Calculated properties

formula & symmetry & system & method & relative coherence contribution to the lattice thermal conductivity at 300 K (BTE, machine-learned potential) [%] & Γ_4ph/Γ_total of heat-carrying modes (300 K, BTE, ML potential) [%] & phonon mean free path at 50% cumulative lattice thermal conductivity at 300 K (BTE, machine-learning potential) [nm] \\
\hline
K₂Na₃GaO₄ & Pmc2₁ & temperature: 300 & Boltzmann equation in PET-MAD, on a structure that the potential relaxed and DFT didn't & 48 & 12 & 6.4 \\